## Ag2 Fe1 O4 Zn1 [P2/m, #10]
r²SCAN+U results
volume scaling exponent of the magnetic moment: 0.18

## Al1 F6 In3 [Immm, #71]
AFQMC on cohesion (with the RPA's size correction) results
atomisation energy per atom calculated with AFQMC: 4.23 eV/atom
relative correlation contribution to the cohesive energy: 32.6 %

## V3Ge/ZnO(0001)
r²SCAN with HSE06 band edges results
remark: this method failed its lab check
E_c − E_F at the interface: 0.00 eV
E_F − E_v at the interface: 2.50 eV

## Ag1 Cu1 F3 [P63/mmc, #194]
r²SCAN results
convex hull distance ΔE_hull: 56 meV atom⁻¹
cohesive energy: 3.40 eV/atom
D_calc: 5.45 g/cm^3

## spodumene (LiAlSi2O6), (110) surface, O-terminated, with AlO beneath
r²SCAN results
height of occupied surface states above the valence-band maximum (VBM): 0.34 eV
offset of the empty surface band minimum below the bulk CBM: 0.36 eV
isotropic surface stress f (tensile positive): 2.6 N/m

## Ga4 Ir1 Ni3 Y2 [P-4m2, #115]
r²SCAN results
density of states at the Fermi energy including spin-orbit interaction: 0.60 per eV per atom

## Al4 Cu1 Ga1 Se8 [P-4, #81]
r²SCAN results
band strength A of the most intense infrared absorption: 1170 km/mol per formula unit
total integrated infrared absorption intensity per unit volume: 12.70 km/mol per Å³
relative contribution of the strongest band to the total infrared intensity: 28 %
highest zone-centre vibrational wavenumber excluding the longitudinal-optical (LO) shift: 433 cm-1

## brownmillerite Sr2In2O5 [Ima2, #46], strontium vacancy defect (VSr), Δμ at the growth limit of lowest defect ΔH_f
r²SCAN with HSE06 band edges results
remark: further charges may be stable
formation energy in the -1 charge state with the Fermi level at the valence band maximum: 4.06 eV
formation energy in the -2 charge state with the Fermi level at the valence band maximum: 4.64 eV